Computed values

Fe₈V₄Y [#139] by r²SCAN → total spin moment 11.04 μB/formula unit
TiV7O16 [P1] by GGA-PBEsol (remark: another spin order may be lower) → net magnetic moment per formula unit 7.00 μB